{"formula": "IrLaGeSi2", "sg": "I4mm", "xc": "r²SCAN", "DOS(EF) [per eV per atom]": 0.28}
{"formula": "RbSH·H2O", "sg": "Cmc21", "xc": "r²SCAN+rVV10", "theoretical band gap [eV]": 4.2}
{"formula": "Sb2CrO2Te3", "sg": "I4/mmm", "xc": "HSE06", "DOS within ~0.2 eV of EF [states/eV per atom]": 0.397, "spin polarisation in the vicinity of the Fermi level [%]": 3.82, "maximum spin magnetic moment on a single atom [Bohr magnetons]": 3.573}
{"formula": "AlZnTi2", "sg": "P4/mmm", "xc": "r²SCAN", "modulus of elasticity in shear [GPa]": 73.6, "E-modulus [GPa]": 182, "lateral contraction ratio ν": 0.24, "density [g/cc]": 4.94, "bulk modulus [GPa]": 116, "universal anisotropy": 0.97}
{"formula": "Nb2RaK2O7", "sg": "I4/mmm", "xc": "r²SCAN shifted to the HSE06 gap", "direct absorption edge (α = 1 μm⁻¹) [eV]": 4.00, "theoretical optical absorption onset relative to Eg [eV]": 1.31, "direct absorption edge (α = 10 μm⁻¹) [eV]": 4.09, "589 nm absorption coefficient due to k-conserving transitions [per μm]": 0.00, "ideal PCE at 0.5 μm absorber thickness (direct transitions only) [%]": 0.7}
{"formula": "Au4AgMg", "sg": "C2/m", "xc": "r²SCAN", "average interband contribution to Im(ε) in the 800–2500 nm range": 23}
{"formula": "Cu2SiS3", "sg": "Cmc21", "case": "N-on-S substitution (NS), under growth conditions most conducive to the defect, on the 4a site at (0, 0.34, 0.84)", "xc": "r²SCAN with HSE06 band edges", "formation energy ΔEf with the Fermi level at the center of the bandgap [eV]": 1.15}
{"formula": "CuCo6Ta", "sg": "P4/mmm", "case": "+3% uniaxial strain parallel to [001]", "xc": "MACE-MPA-0 (machine-learned potential)", "volume [Å^3/atom]": 12}
{"formula": "C8H7ClO2S", "sg": "P21/c", "xc": "r²SCAN+rVV10", "S 3p orbital occupancy per atom": 3.9, "mean energy of the filled sulfur 3p states measured from the valence band edge [eV]": -2.93, "Cl 3p orbital occupancy per atom": 5.1, "mean energy of the filled chlorine 3p states measured from the valence band edge [eV]": -3.40}
{"formula": "Ti3Mg2O8", "sg": "P63mc", "case": "vacant Ti site (VTi), at the chemical potential limit most favorable to the defect", "xc": "r²SCAN with HSE06 band edges", "formation energy in the +2 charge state with the Fermi level at the valence band maximum [eV]": 3.38, "formation energy in the 0 charge state with the Fermi level at the valence band maximum [eV]": 5.28, "formation energy in the -1 charge state with the Fermi level at the valence band maximum [eV]": 7.10, "formation energy in the -3 charge state with the Fermi level at the valence band maximum [eV]": 11.31, "formation energy in the -4 charge state with the Fermi level at the valence band maximum [eV]": 13.44}
{"formula": "Nb2PdSi2", "sg": "P4/mbm", "case": "(100) surface, 15.9 Å film", "xc": "HSE06", "DOS within ~0.2 eV of EF [states/eV per atom]": 0.517}
{"formula": "La6Pd13Zn4", "sg": "Im-3m", "xc": "r²SCAN", "Im ε_inter at ħω = 0.5 eV": 58, "Im ε_inter at ħω = 0.75 eV": 44, "Im ε_inter at ħω = 1 eV": 31, "Im ε_inter at ħω = 1.25 eV": 31, "Im ε_inter at ħω = 1.5 eV": 26, "Im ε_inter at ħω = 2 eV": 17}